DFT results

Heusler Ni$_{2}$NbGa (Fm$\bar{3}$m) / LAK / unit cell volume: 217.8 Å³ / number of formula units Z: 4
SrCa2TeO6 (P21/c) / r²SCAN / unit cell volume (Z = 2): 277.2 Å³
CeTiSi (P4/nmm) / PBE / unit cell volume (Z = 2): 125.3 Å³
Cu$_{2}$HgTiSe$_{4}$ (I$\bar{4}$2m) / r²SCAN / unit cell volume (Z = 2): 374.1 Å³
MgZnBe$_{2}$Te$_{4}$ (Pc) / r2SCAN+rVV10 / unit cell volume: 420.5 Å³ / number of atoms in the cell: 16
AgPbAuTeSe (Cmc2$_{1}$) / r2SCAN+rVV10 / unit cell volume (20 atoms): 535.2 Å³
K2NiAs2 (Cmcm) / PBE / unit cell volume: 567.2 Å³ / number of atoms in the cell: 20
SnHfS3 (Pnma) / r²SCAN / unit cell volume (20 atoms): 491.4 Å³